* trigonal BaCaIr4 (P-3m1): r²SCAN shear modulus 60 GPa, Young's modulus 159 GPa
* tI32-BaGe3: r²SCAN shear modulus 36 GPa, Young's modulus 86 GPa
* hexagonal TmAuGe (P63mc): r²SCAN shear modulus 51.3 GPa, Young's modulus 133 GPa, Poisson ratio 0.29, density 12.1 g/cm³, hydrostatic bulk modulus 104 GPa, universal anisotropy index 0.28
* cubic DyCu4Au (F-43m): r²SCAN shear modulus 44.9 GPa, Young's modulus 121 GPa, Poisson ratio 0.35, density 11.6 g/cm³, hydrostatic bulk modulus 134 GPa, universal anisotropy index 0.02
* tetragonal YRu2Al2B (P4/mmm): r²SCAN shear modulus 100 GPa, Young's modulus 248 GPa, Poisson ratio 0.23, density 6.23 g/cm³, hydrostatic bulk modulus 152 GPa, universal anisotropy index 0.53
* tetragonal Mn3Ni12Si (P4/mmm): r²SCAN shear modulus 100 GPa, Young's modulus 257 GPa, Poisson ratio 0.28, density 8.47 g/cm³, hydrostatic bulk modulus 197 GPa, universal anisotropy index 1.1
* LuInO3 (Pnma): r²SCAN shear modulus 62.8 GPa, Young's modulus 167 GPa, Poisson ratio 0.33, density 8.90 g/cm³, hydrostatic bulk modulus 156 GPa, universal anisotropy index 0.73; vs measured: LuInO3 (P63cm): density = 8.3 g/cm³
* tetragonal HfNi5P (P4/mmm): r²SCAN shear modulus 67.1 GPa, Young's modulus 181 GPa, Poisson ratio 0.35, density 9.74 g/cm³, hydrostatic bulk modulus 198 GPa, universal anisotropy index 0.23